Formula	Space group	Case	experimental value	Theory	Remark	Result
ZnInGaO4	R3m	-	ZnInGaO4 (R-3m): density = 6.1 g/cm³ (single crystal, epitaxial film, X-ray reflectivity)	r2SCAN+rVV10	-	density 6.45 g/cm³; energy above competing phases 24 meV/atom; cohesive energy 4.61 eV/atom
Li5BiO5	P-1	-	-	r2SCAN	-	density 4.66 g/cm³; cohesive energy 3.99 eV/atom
Ca2FeSbO6	P21/m	+3% biaxial strain in the (100) plane	-	PBE	not the ground state	largest spin moment on one atom 3.927 μB; energy relative to the unstrained cell 14.84 meV/atom; mean in-plane stress, positive in tension 6.803 GPa
Li2LaBiI6	P21/m	-	-	r2SCAN	-	density 4.71 g/cm³; energy above competing phases 69 meV/atom; cohesive energy 2.96 eV/atom